Computed values

At the MS-B86bl level, Pd2B (I4/mcm) shows a unit cell volume (Z = 4) of 139.7 Å³.
At the PET-OMat-S (machine-learned potential) level, Al2Zr5C2N (R-3m) shows a unit cell volume (hexagonal axes, Z = 3) of 487.7 Å³.
According to PET-OMat-S (machine-learned potential), NiAs-type MnSb (P6_3/mmc) has a unit cell volume (Z = 2) of 80.56 Å³ and a volume per atom of 20.14 Å³.
According to r2SCAN+rVV10, Zn2CdMgO4 (P4mm) has a unit cell volume (8 atoms) of 99.04 Å³.